Computed values

r2SCAN+rVV10 predicts that Ba4NiSe3 (I4/mmm, tetragonal) has a unit cell volume of 558.7 Å³ and a number of atoms in the cell of 16.
PET-OMat-S (machine-learned potential) gives V2MnRu3 (P4/mmm) (remark: not the ground state) a cell volume V (Z = 1) of 82.12 Å³ and a volume per atom of 13.69 Å³.
HSE06 gives Ge4Si (I4/mmm) a volume of the conventional unit cell of 186.8 Å³, a number of formula units Z of 2 and a volume per atom of 18.68 Å³.
r2SCAN+rVV10 gives RbKTe2 (Pbam) a unit-cell volume of 1186 Å³ and a number of atoms in the cell of 32.
SevenNet-l3i5 (machine-learned potential) gives NbMoN2 (P-6, hexagonal) a volume of the unit cell (12 atoms) of 136.8 Å³ and a volume per atom of 11.40 Å³.
HSE06 gives ilmenite-type ZnSnO3 (R-3) a unit-cell volume (hexagonal axes) of 342.6 Å³, a number of formula units Z of 6 and a volume per atom of 11.42 Å³.
r²SCAN predicts that Li6Mg2SnS6 (R-3, rhombohedral) has a unit cell volume (hexagonal axes) of 776.7 Å³ and a number of atoms in the cell of 45.
rVV10 predicts that Tl2O2ClI (Pmm2, orthorhombic) has a cell volume (6 atoms) of 145.6 Å³.
AM05 gives CoNi3SiGe3 (Pm, monoclinic) a unit-cell volume (Z = 1) of 101.4 Å³.
PBE gives GeSi5C6 (P3m1, trigonal) a volume of the unit cell of 129.3 Å³ and a number of atoms in the cell of 12.
r²SCAN predicts that RhVO4 (P-1) has a volume of the unit cell (Z = 2) of 119.2 Å³ and a volume per atom of 9.930 Å³.
PBE+D3(BJ) predicts that MgZn5O6 (P-4m2, tetragonal) has a cell volume of 178.2 Å³ and a number of formula units Z of 1.
r2SCAN+rVV10 gives Y3Bi2Te (Immm, orthorhombic) a unit cell volume of 365.0 Å³, a number of formula units Z of 2 and a volume per atom of 30.42 Å³.
r²SCAN predicts that Ba3Sn2O5S2 (I4/mmm, tetragonal) has a cell volume (24 atoms) of 433.2 Å³ and a volume per atom of 18.05 Å³.
PBE gives SbBO3 (I41) a unit-cell volume (40 atoms) of 1595 Å³.
SevenNet-l3i5 (machine-learned potential) gives Hf2Co3Fe (R-3m, rhombohedral) a unit cell volume (hexagonal axes) of 248.1 Å³, a number of formula units Z of 3 and a volume per atom of 13.78 Å³.